formula; symmetry; theory; result
β-SSn; Cmcm; r2SCAN+rVV10; "lowest optical phonon frequency -94 cm^-1; highest zone-centre vibrational frequency including the LO shift 295 cm^-1"
CuNaTe2Zn; I-4m2; r2SCAN+rVV10; "lowest optical phonon frequency -6 cm^-1; highest zone-centre vibrational frequency including the LO shift 198 cm^-1"
BMg3N3; P4/mmm; r2SCAN+rVV10; "lowest optical phonon frequency 152 cm^-1; highest zone-centre vibrational frequency including the LO shift 1834 cm^-1; summed width of the hyperbolic frequency windows 427 cm^-1"
BeBr5LiPd; Cm; r2SCAN+rVV10; "lowest optical phonon frequency 20 cm^-1; highest zone-centre vibrational frequency including the LO shift 585 cm^-1; summed width of the hyperbolic frequency windows 140 cm^-1; frequency of the softest polar mode 50 cm^-1"
P7Pd18Sb3Sr2; P3m1; DFT-r2SCAN; "lowest optical phonon frequency 18 cm^-1; maximum zone-center phonon frequency without the nonanalytic correction 430 cm^-1; frequency of Sr vibrating in phase with its periodic images 44 cm^-1"
Br6Li2Pd; P-31m; r2SCAN+rVV10; "lowest optical phonon frequency 51 cm^-1; highest zone-centre vibrational frequency including the LO shift 300 cm^-1; summed width of the hyperbolic frequency windows 44 cm^-1; frequency of the softest polar mode 127 cm^-1"
BrCl3Pb2; R3m; r2SCAN+rVV10; "lowest optical phonon frequency 31 cm^-1; highest vibrational frequency 198 cm^-1"
I2Pb; Fd-3m; r2SCAN+rVV10; "lowest optical phonon frequency 23 cm^-1; highest vibrational frequency 123 cm^-1"
CaN5Na3O7W4; P1; r2SCAN+rVV10; "lowest optical phonon frequency 66 cm^-1; highest zone-centre vibrational frequency including the LO shift 1087 cm^-1; summed width of the hyperbolic frequency windows 663 cm^-1; frequency of the softest polar mode 66 cm^-1"
Ga2S3; Cmc2_1; r2SCAN+rVV10; "lowest optical phonon frequency 45 cm^-1; highest zone-centre vibrational frequency including the LO shift 443 cm^-1; summed width of the hyperbolic frequency windows 157 cm^-1"
FeOCl-type ClHfN; -; r2SCAN+D4; "lowest optical phonon frequency 88 cm^-1; highest zone-centre vibrational frequency including the LO shift 716 cm^-1; summed width of the hyperbolic frequency windows 360 cm^-1"
AlCCl2NS; Pm; r2SCAN+rVV10; "lowest optical phonon frequency 71 cm^-1; highest zone-centre vibrational frequency including the LO shift 2179 cm^-1; summed width of the hyperbolic frequency windows 325 cm^-1; frequency of the softest polar mode 150 cm^-1"
LiCuF4; I4/mcm; r2SCAN+rVV10; "lowest optical phonon frequency 48 cm^-1; highest zone-centre vibrational frequency including the LO shift 694 cm^-1; frequency of Li vibrating in phase with its periodic images 224 cm^-1"
ClNbO2; Pnma; r2SCAN+D4; "lowest optical phonon frequency 18 cm^-1; highest zone-centre vibrational frequency including the LO shift 948 cm^-1; summed width of the hyperbolic frequency windows 610 cm^-1; frequency of the softest polar mode 207 cm^-1"
MoO3·H2O; P-1; r2SCAN+rVV10; "lowest optical phonon frequency 59 cm^-1; highest zone-centre vibrational frequency including the LO shift 3655 cm^-1"
B2BaO4; C2; r2SCAN+rVV10; "lowest optical phonon frequency 80 cm^-1; highest zone-centre vibrational frequency including the LO shift 1565 cm^-1; summed width of the hyperbolic frequency windows 544 cm^-1"